Computed values

Task: estimate the DFT (r2SCAN) result for Au7Ga2 (P-62m).
Answer: nearest neighbours (Au–Ga) 2.65 Å and nearest neighbours (Au–Au) 2.84 Å

Task: estimate the DFT (r2SCAN) result for NbCrMnAl (F-43m).
Answer: nearest neighbours (Cr–Al) 2.62 Å, nearest neighbours (Nb–Cr) 2.62 Å and nearest neighbours (Nb–Mn) 2.62 Å

Q: What does DFT (r2SCAN) give for Zr5SbP2 (I4/mcm)?
A: The nearest neighbours (Zr–P) is 2.65 Å and the nearest neighbours (Zr–Sb) is 3.00 Å.

Task: estimate the DFT (r2SCAN) result for RbCdPO4 (P21/m).
Answer: nearest neighbours (P–O) 1.54 Å, nearest neighbours (Cd–O) 2.29 Å and nearest neighbours (Rb–O) 2.79 Å

Task: estimate the DFT (r2SCAN) result for Co2FeSi (P4/mmm).
Answer: nearest neighbours (Co–Fe) 2.43 Å and nearest neighbours (Co–Si) 2.43 Å

Task: estimate the DFT (r2SCAN) result for Sc2ZrGaN (P4/mmm).
Answer: nearest neighbours (Sc–N) 2.18 Å, nearest neighbours (Zr–N) 2.22 Å and nearest neighbours (Zr–Ga) 3.08 Å

Q: What does DFT (r2SCAN) give for CoNi8 (I4/mmm)?
A: The nearest neighbours (Ni–Ni) is 2.43 Å and the nearest neighbours (Co–Ni) is 2.45 Å.

Q: What does DFT (r2SCAN) give for Zn3Ga7 (C2/m)?
A: The nearest neighbours (Zn–Ga) is 2.79 Å and the nearest neighbours (Ga–Ga) is 2.82 Å.